First-principles data

| compound | symmetry | theory | unscreened intraband plasma energy [eV] | lowest principal unscreened plasma frequency [eV] | lowest plasmon frequency [eV] | plasmonic figure of merit −ε′/ε″ at 633 nm | solar absorptivity of the opaque material [%] | daylight transmittance of a 10 nm film [%] |
|---|---|---|---|---|---|---|---|---|
| Y2PdPtIn4 | Amm2 | DFT (r2SCAN) | 3.82 | 3.10 | 12.47 | 0.12 | 44 | 25 |